Computed values

HgSnBi2 (P42/mmc) was studied in DFT-HSE06, where its density of states within about 0.4 eV of the Fermi level equals 0.479 states/eV per atom.